DFT results

ScNbGa$_{2}$Sb$_{2}$ (Pm, no. 6) | MACE-MPA-0 (machine-learned potential) | cell volume: 120.1 Å³ | number of formula units Z: 1
β-sodium azide | DFT-r2SCAN | unit cell volume (hexagonal axes): 172.2 Å³ | number of formula units Z: 3
Ti$_{2}$RuNiSb$_{2}$ (I$\bar{4}$2d, no. 122) | DFT-HSE06 | conventional cell volume (24 atoms): 427.6 Å³ | volume per atom: 17.82 Å³
NbTiCN (Cm, no. 8) | MACE-MPA-0 (machine-learned potential) | unit cell volume: 83.53 Å³ | number of atoms in the cell: 8 | volume per atom: 10.44 Å³